First-principles data

Q: What does r2SCAN meta-GGA give for Ba3AlHO4 (Pnma)?
A: The n(Ba 5p) per atom summed over filled states is 5.9, the DOS-weighted average of E − E_VBM over occupied Ba 5p states is -10.73 eV, the n(Al 3p) per atom summed over filled states is 0.7, the DOS-weighted average of E − E_VBM over occupied Al 3p states is -2.36 eV, the n(O 2p) per atom summed over filled states is 5.4 and the DOS-weighted average of E − E_VBM over occupied O 2p states is -1.25 eV.